DFT results

According to optPBE-vdW, FeCdIn5 in Ama2 (remark: another spin order may be lower) has a total magnetic moment per formula unit of 2.34 μB.
According to r²SCAN, Mo3O36Sc17Tc in P1 (remark: the magnetic order is undecided) has a total magnetic moment per formula unit of 0.00 μB.
According to r²SCAN, Dy3Lu2Te7 in C2/m (remark: 4f moments left out) has a total magnetic moment per formula unit of 0.00 μB.
At the PBE+U level, Co2O6Te in P42/mnm shows a total magnetic moment per formula unit of 0.00 μB.
At the r2SCAN+rVV10 level, Li2MnN2 in I-4 shows a total magnetic moment per formula unit of 1.0 μB.
According to HSE06+D3, I3RhTe6 in R-3c has a total magnetic moment per formula unit of 0.00 μB.
At the HSE06 level, O8Ta3 in Pmc21 (remark: the magnetic order is undecided) shows a total magnetic moment per formula unit of 0.00 μB.
At the r²SCAN level, In5La in Cmmm shows a total magnetic moment per formula unit of 0.00 μB.
According to r2SCAN+rVV10, Au2Ca6Cs2Sb3Sn in P4mm has a total magnetic moment per formula unit of 0.00 μB.
At the r2SCAN+rVV10 level, C10H8N4O6V in P21 shows a total magnetic moment per formula unit of 1.00 μB.
At the r²SCAN level, BaPdAs in P-6m2 shows a total magnetic moment per formula unit of 0.00 μB.
At the r2SCAN+rVV10 level, V2Mn3Al in P4/mmm (remark: doubtful) shows a total magnetic moment per formula unit of 4.30 μB.